Simulation summary

| formula | space group | functional | result |
|---|---|---|---|
| Ni3Si5P | P3m1 | r²SCAN | unit-cell volume (9 atoms) 119.1 Å³ |
| Ca2YAg | P4mm | r²SCAN | unit cell volume (4 atoms) 129.5 Å³; volume per atom 32.38 Å³ |
| ZnAl31As31Po | R3m | GGA-PBEsol | volume of the conventional unit cell (hexagonal axes) 4428 Å³; number of atoms in the cell 192 |
| Fe3CoPd4 | C2/m | EAM (force field) | unit cell volume 212.8 Å³; number of formula units Z 2; volume per atom 13.30 Å³ |
| A15 Nb3Pb | - | HSEsol | volume of the unit cell (Z = 2) 148.0 Å³; volume per atom 18.50 Å³ |
| IrRhHgGa | F-43m | HSE | volume of the unit cell 244.5 Å³; number of formula units Z 4; volume per atom 15.28 Å³ |
| Rh2AuZn8 | C2/m | r²SCAN | cell volume V 312.4 Å³; number of formula units Z 2 |
| La2I5 | P21/m | r2SCAN+rVV10 | unit cell volume (Z = 2) 560.1 Å³; volume per atom 40.01 Å³ |
| LiMgAuSn | F-43m | r²SCAN | volume of the conventional unit cell 298.9 Å³; number of atoms in the cell 16 |
| rock-salt zinc monosulfide | Fm-3m | PET-OMAD-S (machine-learned potential) | conventional cell volume 126.4 Å³; number of formula units Z 4; volume per atom 15.80 Å³ |
| Pt2Ni2GeSi3 | Pm | GGA-PBEsol | cell volume (8 atoms) 110.8 Å³; volume per atom 13.85 Å³ |
| Zr2CrMnFe2 | Cmcm | PET-OMat-S (machine-learned potential) | cell volume V 348.6 Å³; number of atoms in the cell 24 |
| Y2Pt10Zn3Ga | Amm2 | r²SCAN | cell volume 506.9 Å³; number of formula units Z 2; volume per atom 15.84 Å³ |
| InCuSn2 | P-6m2 | PET-OMat-S (machine-learned potential) | cell volume V (8 atoms) 194.3 Å³; volume per atom 24.28 Å³ |
| Hf3TaN4 | R-3m | PET-OMat-S (machine-learned potential) | unit cell volume (hexagonal axes) 273.8 Å³; number of formula units Z 3 |
| In3Al2As5 | I-4m2 | MS-PBEl | unit-cell volume 531.6 Å³; number of atoms in the cell 20; volume per atom 26.58 Å³ |